Crystal & Space group & Case & Theory & r²SCAN bandgap before the G₀W₀ correction [eV] \\
\hline
rhombohedral Ba₂V₃(PF₆)F₁₈ & R32 & start: r²SCAN & derived from DFT (r²SCAN) & 3.47 \\